Compound, Space group, Functional, "Cell volume V (hexagonal axes, 66 atoms) [Å³]"
In2C3N6, No. 167, DFT (PBEsol), 932.3